Calculated properties

At the r²SCAN+rVV10 level, C16H12Cl2O3 (Cc) shows a C 2p orbital occupancy per atom of 2.7, a DOS-weighted average of E − E_VBM over occupied C 2p states of -4.90 eV, a H 1s orbital occupancy per atom of 0.7, a DOS-weighted average of E − E_VBM over occupied H 1s states of -5.66 eV, an O 2p orbital occupancy per atom of 4.6 and a DOS-weighted average of E − E_VBM over occupied O 2p states of -3.47 eV.
At the r²SCAN+rVV10 level, CsAsS (C2/m) shows a Cs 5p orbital occupancy per atom of 6.0, a DOS-weighted average of E − E_VBM over occupied Cs 5p states of -8.67 eV, an As 4s orbital occupancy per atom of 1.7, a DOS-weighted average of E − E_VBM over occupied As 4s states of -10.74 eV, an As 4p orbital occupancy per atom of 3.2 and a S 3p orbital occupancy per atom of 4.9.
At the r²SCAN+U level, Pr3Mn2Sb3O14 (R-3m) shows a Pr 5d orbital occupancy per atom of 1.2, a DOS-weighted average of E − E_VBM over occupied Pr 5d states of -3.97 eV, a Mn 3d orbital occupancy per atom of 5.1, a DOS-weighted average of E − E_VBM over occupied Mn 3d states of -2.71 eV, a Sb 5s orbital occupancy per atom of 0.7 and a DOS-weighted average of E − E_VBM over occupied Sb 5s states of -9.42 eV.
According to r2SCAN, Pd4GaAs (Pnma) has an As 4s orbital occupancy per atom of 1.6, a normalized first moment of the occupied As 4s projected density of states about EF of -12.14 eV, an As 4p orbital occupancy per atom of 3.4 and a normalized first moment of the occupied As 4p projected density of states about EF of -4.99 eV.
According to r2SCAN, scheelite-type lead tungsten oxide has a Pb 6s orbital occupancy per atom of 1.9, a DOS-weighted average of E − E_VBM over occupied Pb 6s states of -5.09 eV, a Pb 6p orbital occupancy per atom of 0.8, a DOS-weighted average of E − E_VBM over occupied Pb 6p states of -3.77 eV, a W 5d orbital occupancy per atom of 3.2 and a DOS-weighted average of E − E_VBM over occupied W 5d states of -4.18 eV.
At the r2SCAN level, La2Ni4AuGe3 (P-4m2) shows a La 5d orbital occupancy per atom of 2.2, a normalized first moment of the occupied La 5d projected density of states about EF of -2.81 eV, a La 4f orbital occupancy per atom of 0.2, a normalized first moment of the occupied La 4f projected density of states about EF of -1.92 eV, a Ni 3d orbital occupancy per atom of 8.9 and a normalized first moment of the occupied Ni 3d projected density of states about EF of -1.79 eV.
According to r2SCAN, Ca3MgZn (Pm-3m) has a Zn 3d orbital occupancy per atom of 10 and a normalized first moment of the occupied Zn 3d projected density of states about EF of -7.07 eV.
At the r2SCAN level, ScHf2NbCo8 (R3m) shows a Sc 3d orbital occupancy per atom of 2.0, a normalized first moment of the occupied Sc 3d projected density of states about EF of -2.34 eV, a Hf 5d orbital occupancy per atom of 3.2, a normalized first moment of the occupied Hf 5d projected density of states about EF of -2.76 eV, a Nb 4d orbital occupancy per atom of 4.4 and a normalized first moment of the occupied Nb 4d projected density of states about EF of -2.62 eV.
At the r2SCAN level, ZrTaFeRu (P4mm) shows a Ru 4d orbital occupancy per atom of 7.3 and a normalized first moment of the occupied Ru 4d projected density of states about EF of -3.04 eV.
At the r2SCAN level, AuTeO4 (P21/c) shows an O 2p orbital occupancy per atom of 4.9 and a normalized first moment of the occupied O 2p projected density of states about EF of -4.40 eV.
According to r2SCAN, V4NiGeC2 (P-6m2) has a V 3d orbital occupancy per atom of 3.9, a normalized first moment of the occupied V 3d projected density of states about EF of -2.78 eV, a Ni 3d orbital occupancy per atom of 8.8, a normalized first moment of the occupied Ni 3d projected density of states about EF of -2.01 eV, a Ge 4s orbital occupancy per atom of 1.4 and a normalized first moment of the occupied Ge 4s projected density of states about EF of -9.37 eV.
According to r2SCAN, Ca3Ni7C2 (R-3m) has a Ni 3d orbital occupancy per atom of 8.8, a normalized first moment of the occupied Ni 3d projected density of states about EF of -2.11 eV, a C 2p orbital occupancy per atom of 3.6 and a normalized first moment of the occupied C 2p projected density of states about EF of -5.51 eV.